Q: What does DFT-r2SCAN give for tetragonal BaNiRhP2 (I-4m2)?
A: The mean Bader basin volume V_Bader of Ba is 25.6 Å³, the mean Bader basin volume V_Bader of Ni is 12.4 Å³, the mean Bader basin volume V_Bader of Rh is 17.3 Å³ and the mean Bader basin volume V_Bader of P is 20.6 Å³.

Task: estimate the DFT-r2SCAN result for otavite (CdCO3).
Answer: mean phonon frequency ⟨ω⟩ for Cd atoms 125 cm^-1, mean phonon frequency ⟨ω⟩ for C atoms 1001 cm^-1 and mean phonon frequency ⟨ω⟩ for O atoms 510 cm^-1

Q: What does r2SCAN+rVV10 give for monoclinic Rb3ScTh2Te6 (C2/m)?
A: The Sc 3d partial density of states at the Fermi level per eV per Sc atom is 1.64, the Th 6d partial density of states at the Fermi level per eV per Th atom is 1.56, the Th 5f partial density of states at the Fermi level per eV per Th atom is 0.41, the Te 5s partial density of states at the Fermi level per eV per Te atom is 0.005 and the Te 5p partial density of states at the Fermi level per eV per Te atom is 0.089.

Q: What does r2SCAN+rVV10 shifted to the HSE06 gap give for orthorhombic CsH2SI (Pmma)?
A: The refractive index along the a axis at 589 nm is 1.68, the refractive index along the b axis at 589 nm is 1.79 and the refractive index n in the crystallographic c direction at λ = 589 nm is 1.75.

Q: What does r2SCAN+rVV10 give for Ba6BiSe4 (Cmcm)?
A: The formation enthalpy is -1.99 eV per atom.

Task: estimate the DFT-HSE06 result for monoclinic Sr2GaTaO6 (C2/m).
Answer: theoretical direct band gap 5.69 eV, theoretical band gap with SOC 5.61 eV and theoretical minimum direct band gap with spin-orbit coupling 5.61 eV

Q: What does DFT-r2SCAN give for tetragonal FeCoGa2 (P4/mmm)?
A: The iron electric field gradient (V_zz) is 1.02 ×10²¹ V/m², the Fe-site field-gradient asymmetry parameter is 0.00, the cobalt electric field gradient (V_zz) is -1.96 ×10²¹ V/m², the Co-site field-gradient asymmetry parameter is 0.00, the magnitude of e²qQ/h at the Co site is 20.0 MHz and the highest Co NQR frequency is 4.28 MHz.

Q: What does DFT-r2SCAN give for the (131) surface of Y6PtSe5 (C2/m) (ending in Y6PtSe5 over Y6PtSe5)?
A: The direction-averaged surface stress (tensile positive) is 1.6 N/m.